Computed values

| Crystal | Space group | Case | Method | Remark | Result | experiment |
|---|---|---|---|---|---|---|
| Ba2InIrO6 | C2/m | - | r2SCAN | - | m_h* (∥ c) 4.2 mₑ; b-axis hole mass m_h,b 5.1 mₑ; hole effective mass along [100] 5.4 mₑ | - |
| yttrium cobalt nickel boride YCo2NiB | P4/mmm, tetragonal | on the lattice of YRh2NiB | HSE06 | - | magnetization M 0.74 μB per atom | - |
| amorphous GeO2 | - | As on Ge's site | HSE06 | this method missed its lab check; a learned potential made the glass | std. dev. over sites, vertical level vs. VBM, 0 → +1 0.46 eV; std. dev. over sites, vertical level vs. VBM, -1 → 0 0.63 eV | - |
| intermetallic CuAl2 | Cmmm, orthorhombic | - | PET-OMat-S (machine-learned potential) | - | heat of formation -0.06 eV atom⁻¹ | CuAl2 (I4/mcm): formation enthalpy = -9.75 kcal/mol, or -0.141 eV/atom (298 K) |
| lanthanum zirconium arsenide LaZrAs | P4/nmm, tetragonal | - | r2SCAN | - | heat of formation -1.13 eV atom⁻¹ | - |
| titanium molybdenum nitride Ti5Mo3N4 | Pmm2, orthorhombic | W substitutional on Mo (W_Mo) (site 1 of 3), 1 in 6 | r2SCAN | - | density of states N(E) averaged over approximately E_F ± 0.4 eV 0.575 states/eV per atom | - |
| La4Co2Ag | Cmcm | - | r2SCAN | - | mean atoms-in-molecules (AIM) charge on La 0.96 e; mean atoms-in-molecules (AIM) charge on Co -1.26 e; mean atoms-in-molecules (AIM) charge on Ag -1.32 e | - |
| Au(111)/La2Zr2O7(110) interface | - | - | r²SCAN+rVV10 | - | shortest interatomic distance across the interface 2.20 Å; interfacial dipole 1.41 eV | - |
| Pd(111)/WN(0001) interface | - | - | r²SCAN+rVV10 | - | interfacial work of separation 6.31 J/m2; shortest interatomic distance across the interface 2.67 Å; ΔΦ (Pd relative to WN) -0.08 eV | - |
| CaPTe3 | P21/c, monoclinic | - | r²SCAN+rVV10 | - | mean Bader atomic volume of calcium 15.4 Å^3; mean Bader atomic volume of phosphorus 18.6 Å^3; mean Bader atomic volume of tellurium 39.8 Å^3 | - |
| MnPt(110)/Y2S3(10-1) interface | - | - | r²SCAN+rVV10 | this method failed a lab check: work of separation | interfacial work of separation 1.47 J/m2 | - |
| manganese gallium aluminum sulfide MnGa2AlS6 | C2/c, monoclinic | - | r2SCAN | - | pressure derivative of the band gap -6.3 meV/GPa; calculated ∂E_g/∂(ln V) 0.51 eV; calculated derivative of the smallest direct gap with respect to ln V 0.97 eV; logarithmic volume derivative of the magnetic moment 0.47; modulus of hydrostatic compression 80.2 GPa | - |
| Mo0.75W0.25Se2 on PbI2 | - | - | r²SCAN+rVV10 | - | E_b 11.9 meV/Å²; interlayer spacing 3.63 Å; interfacial dipole 0.0556 eV | - |
| intermetallic CsKAuBi | Ama2, orthorhombic | - | r2SCAN | - | crystal density 5.912 g/cm3; average nearest-neighbor distance ⟨d_NN⟩ 3.158 Å; cell length a 7.227 Å; cell length b 7.894 Å; unit-cell edge length c 11.38 Å; Cs–neighbour distance averaged over the 2 closest atoms 3.692 Å | - |
| barium silver nitride Ba2AgN | R3m, rhombohedral | - | PBEsol | doubtful | mean clamped-ion dielectric constant 15.06; directionally averaged long-wavelength refractive index 3.880 | - |
| SrCaSi | Pnma | at 300 K | r2SCAN | - | Λ_median of heat-carrying phonons 32 nm; median v_g of heat-carrying phonons 2.5 km/s; median τ_ph (heat carriers) 12 ps | - |